DFT results

[r2SCAN meta-GGA] K2Ba2GaGe2 (Pm): total magnetic moment = 0.00 μB per formula unit
[r2SCAN meta-GGA] NaAlGe2O6 (R3): total magnetic moment = 0.00 μB per formula unit
[r2SCAN meta-GGA] SrPtSb (P-6m2): total magnetic moment = 0.00 μB per formula unit
[r²SCAN+U] NaGaW2O8 (P2/c): total magnetic moment = 0.00 μB per formula unit
[r2SCAN meta-GGA] NiRhCu3 (Cc): total magnetic moment = 0.76 μB per formula unit
[r²SCAN+D3] Sc5Sn3 (P63/mcm): total magnetic moment = 0.00 μB per formula unit
[PBE+U] NaCuVO4 (P4322) (remark: another spin order may be lower): total magnetic moment = 1.00 μB per formula unit
[r2SCAN meta-GGA] SrPd3O4 (Pm-3n): total magnetic moment = 0.00 μB per formula unit